First-principles data

Q: What does r2SCAN+U give for Li20Co11O32 (C2) (remark: the magnetic order is undecided)?
A: The net magnetic moment is 5.00 μB per formula unit.

Q: What does r²SCAN give for δ-AuSn (P63/mmc)?
A: The net magnetic moment per formula unit is 0.00 μB.

Q: What does GGA-PBE give for Zr7Mo (Im-3m)?
A: The total spin moment is 0.00 μB per formula unit.

Q: What does GGA-PBE give for VWO4 (Pmn2_1) (remark: another spin order may be lower)?
A: The total magnetic moment per formula unit is 1.75 μB.

Task: estimate the GGA-PBEsol result for W2TaTiC4 (R-3m).
Answer: total spin moment per formula unit 0.00 μB

Task: estimate the r²SCAN result for CdAuCa (Pnma).
Answer: net magnetic moment 0.00 μB/formula unit

Task: estimate the GGA-PBE result for rock salt niobium carbide (Fm-3m).
Answer: total magnetic moment per formula unit 0.00 μB

Task: estimate the r2SCAN+rVV10 result for CsC8Te (Pmmm) (remark: the magnetic order is undecided).
Answer: net moment 0.18 μB per formula unit

Q: What does r2SCAN+rVV10 give for VMnO3 (Cc)?
A: The net magnetic moment is 6.0 μB/formula unit.

Q: What does r2SCAN+rVV10 give for LaSbTe3 (Ama2)?
A: The magnetic moment per formula unit is 0.00 μB.

Q: What does GGA-PBEsol give for FeVO3 (R3) (remark: another spin order may be lower)?
A: The net moment is 1.03 μB/formula unit.

Q: What does r²SCAN give for Pr2NBi (P4/nmm) (remark: other calculations of this phase find no net moment)?
A: The net magnetic moment per formula unit is 4.00 μB.

Task: estimate the r2SCAN+rVV10 result for ZnBeTe2 (Pna21).
Answer: magnetic moment 0.00 μB/formula unit

Task: estimate the GGA-PBE result for Fe2KAs2 (I4/mmm) (remark: other calculations of this phase find no net moment).
Answer: net magnetic moment 1.58 μB per formula unit

Task: estimate the GGA-PBEsol result for L12 FePd3 (Pm-3m).
Answer: net magnetic moment per formula unit 4.33 μB

Q: What does r²SCAN give for ZnPt2CoSc4 (R-3m)?
A: The net magnetic moment is 0.00 μB per formula unit.

Task: estimate the r²SCAN result for AuFe4Zr (F-43m).
Answer: total magnetic moment 9.16 μB per formula unit

Task: estimate the r²SCAN result for MnZr3N (Cmcm).
Answer: net magnetic moment 0.00 μB per formula unit

Q: What does r2SCAN+rVV10 give for Ca5P3 (P6_3/mcm) (remark: the magnetic order is undecided)?
A: The magnetic moment is 0.97 μB/formula unit.

Q: What does r²SCAN give for CoNiKSe3 (C222_1)?
A: The magnetic moment is 0.00 μB/formula unit.

Task: estimate the DFT-LDA result for Al4Fe2Mn (R-3m) (remark: not the ground state).
Answer: total magnetic moment 4.77 μB/formula unit

Task: estimate the r²SCAN result for Mn5Ge3B (P6_3/mcm).
Answer: net moment per formula unit 13.19 μB

Task: estimate the r²SCAN result for Tm2Ba6S9 (P-31c) (remark: 4f moments left out).
Answer: magnetic moment 0.00 μB/formula unit

Q: What does DFT-LDA give for ScTiAg4 (P4/mmm)?
A: The magnetic moment per formula unit is 0.42 μB.